Computed values

the trigonal La₂O₃(01-11)/hexagonal MoSe₂(0001) interface, lattice match 2 was studied in r2SCAN+rVV10 with HSE06 band edges, where its VBO (La₂O₃ − MoSe₂) equals -1.07 eV and its CBO (La₂O₃ − MoSe₂) equals 2.80 eV.
the cubic ZnS(110)/cubic Cu₂O(110) interface was studied in r2SCAN+rVV10 with HSE06 band edges, where its VBO (ZnS − Cu₂O) equals -1.18 eV and its CBO (ZnS − Cu₂O) equals 0.275 eV.
the tetragonal HfSiO₄(100)/tetragonal ZrSiO₄(100) interface was studied in r2SCAN+rVV10 with HSE06 band edges, where its VBO (HfSiO₄ − ZrSiO₄) equals -0.0943 eV and its CBO (HfSiO₄ − ZrSiO₄) equals 0.706 eV.
the tetragonal ZnSnP₂(110)/cubic Ge(110) interface was studied in r2SCAN+rVV10 (remark: not checked against measurements), where its VBO (ZnSnP₂ − Ge) equals -0.76 eV and its CBO (ZnSnP₂ − Ge) equals 0.16 eV.
Fm-3m LiF(100) on R-3m KLuS2(0001) was studied in r2SCAN+rVV10 with HSE06 band edges, where its VBO (LiF − KLuS₂) equals -7.18 eV and its CBO (LiF − KLuS₂) equals 1.39 eV.
Within r2SCAN+rVV10 with HSE06 band edges, the tetragonal ZnGeP₂(110)/tetragonal ZnSiAs₂(110) interface (remark: not checked against measurements) is found to have a VBO (ZnGeP₂ − ZnSiAs₂) of -0.25 eV and a CBO (ZnGeP₂ − ZnSiAs₂) of -0.08 eV.
Within r2SCAN+rVV10 with HSE06 band edges, P-62m CaAgP(10-10) on Fm-3m Ar(111) is found to have a VBO (CaAgP − Ar) of 8.17 eV and a CBO (CaAgP − Ar) of -2.10 eV.
In the lab, the interface of Ge with GaP shows a valence band offset of 0.8 eV (in size, photoemission). the cubic GaP(110)/cubic Ge(110) interface was studied in r2SCAN+rVV10, where its VBO (GaP − Ge) equals -1.03 eV.
the tetragonal CuInSe₂(110)/tetragonal CdGeAs₂(110) interface was studied in r2SCAN+rVV10 with HSE06 band edges (remark: not checked against measurements), where its VBO (CuInSe₂ − CdGeAs₂) equals -0.35 eV and its CBO (CuInSe₂ − CdGeAs₂) equals -0.06 eV.
Fm-3m MgO(100) on Cmcm SnSe(010) was studied in r2SCAN+rVV10 with HSE06 band edges, where its VBO (MgO − SnSe) equals -1.77 eV and its CBO (MgO − SnSe) equals 4.43 eV.
the cubic Rb₃AuO(110)/cubic Rb₂O(110) interface was studied in r2SCAN+rVV10 with HSE06 band edges, where its VBO (Rb₃AuO − Rb₂O) equals -0.0306 eV and its CBO (Rb₃AuO − Rb₂O) equals -1.80 eV.
the tetragonal BaTiO₃(110)/tetragonal InGaP₂(100) [zincblende (110)] interface was studied in r2SCAN+rVV10 with HSE06 band edges, where its VBO (BaTiO₃ − InGaP₂) equals -3.10 eV and its CBO (BaTiO₃ − InGaP₂) equals -1.60 eV.
the orthorhombic SiB₃(110)/rhombohedral LaCuO₂(01-12) interface was studied in r2SCAN+rVV10 with HSE06 band edges, where its VBO (SiB₃ − LaCuO₂) equals 1.41 eV and its CBO (SiB₃ − LaCuO₂) equals -0.22 eV.
Within r2SCAN+rVV10 with HSE06 band edges, the cubic Ar(111)/monoclinic Ta₂O₅(100) interface is found to have a VBO (Ar − Ta₂O₅) of -2.13 eV and a CBO (Ar − Ta₂O₅) of 3.60 eV.
the cubic TmN(100)/orthorhombic AlGaN₂(100) [wurtzite (11-20)] interface was studied in r2SCAN+rVV10 with HSE06 band edges (remark: 4f levels left out), where its VBO (TmN − AlGaN₂) equals 1.85 eV and its CBO (TmN − AlGaN₂) equals -1.60 eV.
the tetragonal CuAlSe₂(110)/tetragonal ZnGeP₂(110) interface was studied in r2SCAN+rVV10 (remark: not checked against measurements), where its VBO (CuAlSe₂ − ZnGeP₂) equals 0.06 eV and its CBO (CuAlSe₂ − ZnGeP₂) equals 0.18 eV.
the tetragonal MgGeP₂(001)/tetragonal InGaP₂(001) [zincblende (100)] interface was studied in r2SCAN+rVV10 with HSE06 band edges (remark: not checked against measurements), where its VBO (MgGeP₂ − InGaP₂) equals -0.31 eV and its CBO (MgGeP₂ − InGaP₂) equals 0.00 eV.
Within r2SCAN+rVV10 with HSE06 band edges, P21/c La2SiO5(010) on P-31m Li2ZrF6(10-11) is found to have a VBO (La₂SiO₅ − Li₂ZrF₆) of 3.86 eV and a CBO (La₂SiO₅ − Li₂ZrF₆) of 1.11 eV.
Within r2SCAN+rVV10 with HSE06 band edges, the orthorhombic Zn₂SnO₄(010) [spinel (110)]/tetragonal Cu₂CdGeSe₄(001) interface is found to have a VBO (Zn₂SnO₄ − Cu₂CdGeSe₄) of -1.38 eV and a CBO (Zn₂SnO₄ − Cu₂CdGeSe₄) of 0.61 eV.
the cubic InAs(110)/cubic TiPtGe(110) interface was studied in r2SCAN+rVV10 with HSE06 band edges, where its VBO (InAs − TiPtGe) equals -0.443 eV and its CBO (InAs − TiPtGe) equals -1.66 eV.
Within r2SCAN+rVV10 with HSE06 band edges, the cubic MgO(100)/rhombohedral Cs₂O(0001) interface is found to have a VBO (MgO − Cs₂O) of -3.89 eV and a CBO (MgO − Cs₂O) of 0.535 eV.
the tetragonal CuGaS₂(110)/tetragonal Si₃Ge(112) [diamond structure (110)] interface was studied in HSE (remark: not checked against measurements), where its VBO (CuGaS₂ − Si₃Ge) equals -0.90 eV and its CBO (CuGaS₂ − Si₃Ge) equals 0.45 eV.
Within r2SCAN+rVV10 with HSE06 band edges, the tetragonal AgGaTe₂(110)/tetragonal AgInSe₂(110) interface (remark: not checked against measurements) is found to have a VBO (AgGaTe₂ − AgInSe₂) of 0.57 eV and a CBO (AgGaTe₂ − AgInSe₂) of 0.74 eV.
Within r2SCAN+rVV10 with HSE06 band edges, the rhombohedral BiFeO₃(11-20)/orthorhombic SrHfO₃(001) interface is found to have a VBO (BiFeO₃ − SrHfO₃) of 0.69 eV and a CBO (BiFeO₃ − SrHfO₃) of -1.67 eV.